Q: What does PBEsol give for SnZnSeTe (Pm)?
A: The unit-cell volume (Z = 1) is 112.4 Å³.

Q: What does HISS give for RhAsSe (P213)?
A: The unit cell volume (Z = 4) is 207.4 Å³.

Task: estimate the PBE result for La3Ni3SiP2 (Cmcm).
Answer: volume of the unit cell 711.0 Å³ and number of formula units Z 4

Q: What does SevenNet-l3i5+D3(BJ) (machine-learned potential) give for Cs2PdO2 (Immm)?
A: The unit cell volume is 208.0 Å³ and the number of atoms in the cell is 10.

Q: What does HSE06 give for W4Rh (I4/m)?
A: The cell volume (Z = 2) is 154.9 Å³.

Q: What does LAK give for WMoSiGe3 (Amm2)?
A: The unit-cell volume (12 atoms) is 179.2 Å³.

Task: estimate the PBE result for Ac2TeI2 (R-3m).
Answer: cell volume (hexagonal axes) 689.1 Å³ and number of atoms in the cell 15

Task: estimate the optB88-vdW result for NbSnSSe3 (P3m1).
Answer: unit-cell volume 142.9 Å³, number of atoms in the cell 6 and volume per atom 23.82 Å³